DFT results

Formula	Symmetry	Theory	Result
orthorhombic Gd6PdGaAl	#71	r2SCAN	volume of the unit cell 980.6 Å³; number of atoms in the cell 36
cubic MgNbFeAl	#216	PBEsol	volume of the unit cell 228.3 Å³; number of atoms in the cell 16
rocksalt AgBr	-	r2SCAN	volume of the unit cell 193.7 Å³; number of formula units Z 4
TaWMo3	Cm	PBEsol	volume of the unit cell 158.0 Å³; number of atoms in the cell 10
orthorhombic GaAl2BO6	#62	r2SCAN	volume of the unit cell (40 atoms) 342.4 Å³; volume per atom 8.560 Å³
orthorhombic CsAuS	#63	PBEsol	volume of the unit cell (Z = 4) 388.5 Å³; volume per atom 32.38 Å³
full-Heusler Co2FeGa	-	r2SCAN+D4	volume of the unit cell 180.8 Å³; number of atoms in the cell 16
orthorhombic Li2BeGeO4	#20	r2SCAN+rVV10	volume of the unit cell 304.3 Å³; number of atoms in the cell 32
hexagonal Ta4Mo3	#191	PBEsol	volume of the unit cell (7 atoms) 119.7 Å³; volume per atom 17.09 Å³
cubic Ra2MgUO6	#225	r2SCAN	volume of the unit cell 614.8 Å³; number of atoms in the cell 40; volume per atom 15.37 Å³
Pd2Ag2Zn	I4/mmm	r2SCAN	volume of the unit cell 154.4 Å³; number of atoms in the cell 10
MnCoPtNi	Imma	PBEsol	volume of the unit cell 194.3 Å³; number of formula units Z 4
BaSrZr2O6	Amm2	LDA	volume of the unit cell 280.6 Å³; number of formula units Z 2
hcp Ti	-	r2SCAN	volume of the unit cell 34.60 Å³; number of atoms in the cell 2
monoclinic LiPoO2Br	#11	PBEsol	volume of the unit cell 185.3 Å³; number of atoms in the cell 10
monoclinic Mg6Se5S	#12	r2SCAN+rVV10	volume of the unit cell 475.7 Å³; number of atoms in the cell 24
orthorhombic Nb4CN3	#42	MACE-MPA-0 (machine-learned potential)	volume of the unit cell (Z = 4) 354.7 Å³
Ba3Zr2O7	I4/mmm	MACE-MPA-0 (machine-learned potential)	volume of the unit cell (24 atoms) 400.9 Å³
monoclinic YPaPoO6	#12	r2SCAN	volume of the unit cell 469.4 Å³; number of formula units Z 4
orthorhombic FeMn3B2	#42	HSE06	volume of the unit cell (24 atoms) 200.1 Å³
monoclinic Mo3Ni2	#12	HSE06	volume of the unit cell (10 atoms) 132.8 Å³
orthorhombic KCdVF7	#63	PBE+U	volume of the unit cell (40 atoms) 607.2 Å³
CuZr	Pm-3m	PBE	volume of the unit cell (Z = 1) 34.99 Å³; volume per atom 17.50 Å³
orthorhombic Rb3CoSi4	#59	PBE	volume of the unit cell 501.0 Å³; number of formula units Z 2